Calculated properties

WIrPt [Imm2] was studied in DFT-r2SCAN, where its bulk modulus K equals 333 GPa.